Computed values

MACE-MPA-0 (machine-learned potential) predicts that LuYO$_3$ (R-3) has a lowest optical phonon at the zone centre (negative if imaginary) of 117.2 cm⁻¹.

DFT (PBEsol) gives In$_2$Ag$_2$Se$_3$S (Pm) (uniaxial [010] strain of +2%) (remark: without LO-TO splitting) a highest zone-center phonon of 330 cm⁻¹.

r2SCAN+rVV10 predicts that InBi$_3$S$_6$ (P2$_1$/m) has an electrons per atom (filled shells, S 3p) of 4.6 and a band centre from the valence band top (filled shells, S 3p) of -2.80 eV.

LAK gives WP$_2$ (C2/m) a density of states within about 0.2 eV of the Fermi level of 0.263 states/eV per atom.

r2SCAN meta-GGA predicts that Mn$_2$NiSe$_4$ (C2/m) has a magnetic moment of 0.86 μB per atom.

r2SCAN meta-GGA gives Zn2SeS (P3m1) a mean on site force constant (Zn) of 104 N/m, a mean on site force constant (Se) of 153 N/m and a mean on site force constant (S) of 141 N/m.

DFT (PBEsol) predicts that ZnSbP (P1) has a volume of 22.1 Å³ per atom.

r2SCAN meta-GGA gives Ba2TiO4 (P21/c) a rms displacement at 298 K (Ba, a) of 0.104 Å, a rms displacement at 298 K (Ba, b) of 0.086 Å, a rms displacement at 298 K (Ba, c) of 0.100 Å, a rms displacement at 298 K (Ti, a) of 0.080 Å, a rms displacement at 298 K (Ti, b) of 0.075 Å and a rms displacement at 298 K (Ti, c) of 0.081 Å.

r2SCAN meta-GGA predicts that the (11-20) surface of Mg2Pd3Sn2 (R3m) (4.5 Å film) has a mean distance to the nearest neighbour of 2.648 Å, a distance between the film's outermost nuclei of 2.478 Å and a shortest distance between two atoms of 2.600 Å.

r2SCAN meta-GGA predicts that Nb$_3$B$_4$ (Immm) has a phonon energy below which half of the resistivity at 77 K lies of 26 meV.

r2SCAN+SOC gives Ni6ZnIn (No. 123) a spin magnetisation of 0.30 T.

r2SCAN meta-GGA predicts that Nb$_4$TaSi$_3$ (I4/mcm) has a nearest neighbours (Si–Si) of 2.55 Å, a nearest neighbours (Ta–Ta) of 2.55 Å, a nearest neighbours (Nb–Si) of 2.65 Å and a nearest neighbours (Ta–Si) of 2.65 Å.

HSE06+D3(BJ) predicts that Se-site Sb (site 4 of 5) in Sn$_4$HfSe$_{10}$ (C2/m) (substituted fraction x = 1/20) has a substitution energy of 1.85 eV.

r2SCAN+rVV10 with HSE06 band edges predicts that a Ca vacancy defect in ZnCaBaP$_2$ (Cmc2$_1$) (in the growth limit that most favours this defect) (remark: further charges may be stable) has a formation energy with Fermi level at valence band top (charge +2) of 2.29 eV, a formation energy with Fermi level at valence band top (charge 0) of 2.48 eV and a formation energy with Fermi level at valence band top (charge -2) of 2.96 eV.

r2SCAN+rVV10 gives CrNpSe4 (P2/m) an electron mass (along a) of 1.6 m_e and an electron mass (along b) of 2.2 m_e.

r2SCAN meta-GGA gives SrScPO (Pmc21) an energy above hull of 105 meV/atom, a cohesive energy of 5.34 eV/atom and a density of 3.14 g/cm³.

PET-OMAD-S+D3(BJ) (machine-learned potential) predicts that SnCs$_2$Cl$_2$I$_2$ (I4/mmm) (under biaxial strain of +0.8% in the (100) plane) has an energy relative to the unstrained cell of 0.649 meV/atom and a mean in-plane stress, positive in tension of 0.325 GPa.

DFT (PBEsol) gives PtLaGe$_2$Si (I4mm) a volume of 19.2 Å³ per atom.

r2SCAN meta-GGA gives Sc$_5$SiTe$_4$ (I4/m) (under biaxial strain of +3% in the (001) plane) a volume of 25.9 Å³ per atom.

r2SCAN meta-GGA predicts that PdCoY$_2$Ge$_4$ (Amm2) has an elastic constant (C11) of 164 GPa, an elastic constant (C12) of 65.0 GPa, an elastic constant (C13) of 106 GPa, an elastic constant (C22) of 158 GPa, an elastic constant (C23) of 85.9 GPa and an elastic constant (C33) of 177 GPa.

r2SCAN meta-GGA gives AgCuY$_3$ (Cmcm) a shear modulus of 33.1 GPa, a Young's modulus of 84.4 GPa, a Poisson ratio of 0.27, a density of 5.91 g/cm³, a hydrostatic bulk modulus of 62.2 GPa and a universal anisotropy index of 0.01.

r2SCAN meta-GGA gives GaCo$_5$Y$_5$ (Cmcm) a largest spin moment within a sphere of 1.45 μB and a best other order less best altermagnet of -42 meV per magnetic atom.

r2SCAN meta-GGA gives MoK$_2$H$_7$ (C2/c) an other spins edge below the valence band top of 1.71 eV and an other spins edge above the conduction band bottom of 1.51 eV.

r2SCAN+rVV10 shifted to the HSE06 gap gives C6H3OP (Pnma) a refractive index at 589 nm (along a) of 1.81, a refractive index at 589 nm (along b) of 1.84 and a refractive index at 589 nm (along c) of 1.71.